First-principles data

crystal	symmetry	functional	result
orthorhombic CsGeCl₃ (caesium germanium chloride)	P2₁2₁2₁	r2SCAN+rVV10	volume of the unit cell (Z = 4) 624.8 Å³
monoclinic Sc₃SbSeTe₅	Cm	DFT (PBE)	volume of the unit cell (Z = 2) 628.6 Å³
tetragonal Ta₃Co₄Al	P4/mmm	EAM (force field)	volume of the unit cell (8 atoms) 109.8 Å³
Ca2CuO3	Immm	HSE06 hybrid DFT	volume of the unit cell 149.6 Å³; number of atoms in the cell 12
rhombohedral CuIn	R-3m	r2SCAN meta-GGA	volume of the unit cell (hexagonal axes, 6 atoms) 106.7 Å³; volume per atom 17.78 Å³
wurtzite CdS	P63mc	DFT-LDA	volume of the unit cell (4 atoms) 97.72 Å³; volume per atom 24.43 Å³
monoclinic K₂Tb₂US₆	C2/m	r2SCAN+rVV10	volume of the unit cell (22 atoms) 617.8 Å³
tetragonal Ti₂CuB₂	P4/mbm	SevenNet-0 (machine-learned potential)	volume of the unit cell (10 atoms) 108.5 Å³